Simulation summary

Q: What does our DFT code (r²SCAN) give for Al-doped 4H-SiC (N_Al = 10^17.1 cm⁻³, T_growth = 1300 °C, anion share = 0.8)?
A: The log10 of the holes per cm³ is 16.81 and the supersaturation is -1.35 eV.

Task: estimate the VASP (PBEsol with hybrid band edges) result for a crystal of WS2 grown at anion share 0.6 and a temperature of 900 °C, with tantalum doping of 10^20.7 per cm³.
Answer: log10 of the holes per cm³ 20.70 and supersaturation 0.197 eV